{"formula": "Cu2ZnSiSe2S2", "sg": "C2, no. 5", "xc": "DFT-r2SCAN", "single-crystal elastic constant C46 [GPa]": 0.7}
{"formula": "VPd3", "sg": "P63/mmc, no. 194", "case": "+1.5% isotropic strain within the (0001) plane", "xc": "rVV10", "E_strain [meV per atom]": 6.506, "mean in-plane stress σ∥ (positive = tensile) [GPa]": 4.300}